Simulation summary

* C2SiTi3 MAX phase: BEEF-vdW unit-cell volume (12 atoms) 144.5 Å³
* Mg3O8Si2Zn (Pmc2_1): SevenNet-l3i5 (machine-learned potential) unit-cell volume 301.6 Å³, number of formula units Z 2, volume per atom 10.77 Å³
* Na3O8PdSc3 (R-3m): r²SCAN unit-cell volume (hexagonal axes, 45 atoms) 548.5 Å³, volume per atom 12.19 Å³
* ClGe (P6_3/mmc): vdW-DF3-opt2 unit-cell volume (Z = 4) 248.6 Å³
* BaTe2O6 (Cmcm): r²SCAN unit-cell volume 530.3 Å³, number of formula units Z 4
* Ag2TcBr6 (R-3): r2SCAN+rVV10 unit-cell volume (hexagonal axes, 27 atoms) 700.5 Å³, volume per atom 25.95 Å³
* Tm2Mn3Zn3Sn3 (Amm2): PBE unit-cell volume 443.7 Å³, number of formula units Z 2
* BBiO3 (P2_1/c): r2SCAN+rVV10 unit-cell volume (Z = 4) 257.2 Å³